r2SCAN run on Ra2(NO3)(OH)3 (P-62m) finished: m_e* (∥ ab) = 14 m_e, electron effective mass along c = 3.9 m_e
optB88-vdW run on rhombohedral SnGeSb₂S₅ (R3m, #160) finished: formation energy from the elements = -0.46 eV atom⁻¹
r2SCAN run on hexagonal EuAlSn (P6₃/mmc, #194) finished: plasma energy = 1.84 eV, r.m.s. Fermi speed = 4.27 ×10⁵ m/s, resistivity–mean free path product (ρλ) = 67.4 ×10⁻¹⁶ Ω m², ħω_p,min = 1.40 eV, largest principal value of ω_p = 2.02 eV, ρλ product along the best axis = 55.9 ×10⁻¹⁶ Ω m²
r2SCAN run on rhombohedral Y₈BSe₄S₃ (R-3m, #166) finished: interband contribution to ε_2 at 0.5 eV = 55, interband contribution to ε_2 at 0.75 eV = 22, interband contribution to ε_2 at 1 eV = 11, interband contribution to ε_2 at 1.25 eV = 9.7, interband contribution to ε_2 at 1.5 eV = 9.6, interband contribution to ε_2 at 2 eV = 5.4